DFT-r2SCAN predicts that ErNbO4 (space group C2/c) (remark: 4f moments left out) has a total magnetic moment of 0.00 μB/formula unit.
r²SCAN+rVV10 gives Br2ClCsSn (space group Pmc21) a total magnetic moment of 0.00 μB/formula unit.
DFT-r2SCAN gives AgCaO6Se2 (space group C2/c) a total magnetic moment of 0.00 μB/formula unit.
r²SCAN+rVV10 gives B3BiS5Se (space group P21/c) a total magnetic moment of 0.00 μB/formula unit.